compound	symmetry	system	functional	result
Pd₅AgP	P4/mmm, #123	-	DFT (r2SCAN)	density ρ 10.42 g cm⁻³; energy relative to competing phases 0 meV per atom; atomization energy per atom 4.15 eV atom⁻¹; total DOS at the Fermi energy 0.38 per eV per atom
SrMg₇P	I4mm, #107	wavelength: 532, thickness: 10	DFT (PBEsol)	smallest principal value of ħω_p 2.38 eV; plasma frequency anisotropy ωp,mid/ωp,max along the principal axes 1; optical reflectance for 532 nm light 73 %; quasi-static Q_LSPR (−ε1/ε2) at 532 nm 1.31; lightness L* 89; a* (redness/greenness) 1
Na₃Ba₂NbN₄	C2/c, #15	-	r²SCANh	calculated min. direct gap 3.22 eV; density ρ 4.64 g cm⁻³; energy relative to competing phases 47 meV per atom
NaCl-type LaTe	-	-	DFT (PBE)	D(E) averaged from about 0.2 eV below to about 0.2 eV above EF 0.702 states/eV per atom; Fermi velocity averaged over the Fermi surface 6.542 10⁵ m/s; Hill-averaged shear modulus GH 20.20 GPa; VRH Young's modulus 54.27 GPa; elastic stiffness coefficient c11 143.5 GPa; elastic stiffness coefficient c12 14.73 GPa
Li₂MgSi	R3̄m, #166	-	DFT (r2SCAN)	highest Γ-point phonon frequency without LO–TO splitting 406 cm^-1; wavenumber of the softest optical phonon 62 cm^-1; RMS phonon frequency 258 cm^-1
Tm₂Fe₁₇C₃	R3̄m, #166	-	DFT (PBE)	ΔHf -0.09 eV atom⁻¹
Rh₂CrGe	I4/mmm, #139	-	DFT (r2SCAN)	calculated electronic band gap 0.00 eV
Li₂OsTaO₆	R3, #146	-	DFT (r2SCAN)	ΔHf -2.20 eV atom⁻¹